Computed values

* KAsBr₄ [Pnna]: HSE06 calculated bandgap 3.81 eV